Computed values

CmSI (space group R3̄m)
functional: r²SCAN+rVV10
energy above the convex hull: 0.0 meV/atom
atomisation energy per atom: 4.85 eV per atom
crystallographic density Dx: 6.91 g/cm3
total moment μ_tot: 0.00 μB per formula unit
SOC-corrected formation energy: -1.930 eV per atom

cesium tetrabromozincate (space group P2₁/m)
functional: r²SCAN+rVV10
me* (DOS): 0.39 m0
effective density of states at the conduction band edge at 300 K: 6.1e+18 per cm³
energy difference between the first and second conduction bands: 0.90 eV
hole effective mass: 1.2 m0
density of states effective mass of holes: 3.2 m0
effective density of states for holes at T = 300 K: 1.4e+20 per cm³

hafnium diarsenide (space group P4/nmm)
functional: r2SCAN
ε′(633 nm): 7.8
imaginary part of the relative permittivity at 633 nm: 21

cubic K2SnBr6 (space group Fm-3m), (311) surface, ending in Br (out of KBr3) over KBr2 (out of KBr3) and Sn
functional: r²SCAN+rVV10
filled surface-state position with respect to the VB maximum: 0.17 eV
isotropic surface stress f (tensile positive): -0.1 N/m

Sr2Cu3O4Cl2 (space group I4/mmm)
functional: r2SCAN
paramagnetic Curie–Weiss temperature: -159 K

KTP-type potassium germanyl phosphate, substitutional As on the Ge site (AsGe), 4a site at x = 0.25, y = 0.75, z = 0.81, growth conditions giving the lowest defect formation energy
functional: r²SCAN with HSE06 band edges
remark: further charges may be stable
E_form at the VBM (q = +1): -2.41 eV
E_form at the VBM (q = 0): 1.47 eV
E_form at the VBM (q = -1): 5.24 eV

BaCu₂BSe₄ (space group I4̄2m)
functional: r2SCAN
shear elastic modulus: 23.7 GPa
Young's modulus E: 62.9 GPa
Poisson ratio: 0.33
crystallographic density Dx: 5.68 g/cm3
modulus of hydrostatic compression: 58.8 GPa
universal anisotropy: 0.65

Y₂Ag₂MgGa₂ (space group P1̄), P1̄-ordered
functional: PBEsol
ΔEf: -0.40 eV per atom

K₄AgPu₃S₈ (space group C2/m)
functional: r²SCAN+rVV10
3p-projected electron count per K site in the occupied bands: 6.0
band center ε_3p − EF of occupied K states: -13.87 eV
4d-projected electron count per Ag site in the occupied bands: 9.9
band center ε_4d − EF of occupied Ag states: -3.00 eV
6d-projected electron count per Pu site in the occupied bands: 2.3
5f-projected electron count per Pu site in the occupied bands: 5.1

Ba3SrBr4I4 (space group I4mm)
functional: optB86b-vdW
remark: doubtful: it includes the strain energy of another functional's geometry
mixing enthalpy with respect to P4/nmm BaBrI and P4/nmm SrBrI: 3.392 meV/atom

CaY₄Al₅ (space group P4/mmm)
functional: r2SCAN
ε′(633 nm): -1.3
imaginary part of the relative permittivity at 633 nm: 29

Ba₄Ag₂Zn (space group I4/mmm)
functional: r2SCAN
C11: 36.5 GPa
C12: 11.3 GPa
C13: 11.9 GPa
C33: 37.0 GPa
C44: 9.2 GPa
C66: 8.4 GPa

NiBe₂ (space group I4/mmm)
functional: r2SCAN
shear elastic modulus: 126 GPa
Young's modulus E: 302 GPa

Ti₆TlInN₂ (space group P4/mmm), superlattice with a 1 + 1 repeat
functional: PBEsol
cell volume per atom: 14.3 Å³ per atom

cubic ZrO₂(110)/orthorhombic RuP₂(010) interface
functional: r²SCAN+rVV10
ideal work of separation (W_sep): 1.18 J/m2
shortest film–substrate distance: 1.60 Å
interfacial dipole shift: -2.38 eV

Fe(110) on a ZnAl₂O₄(001) substrate
functional: r²SCAN+rVV10
remark: this method failed a lab check: a work of adhesion's change between two substrates
separation work: 1.19 J/m2
effective work of adhesion min(W_sep, 2γ_metal): 1.19 J/m2
Young contact angle θY: 125 °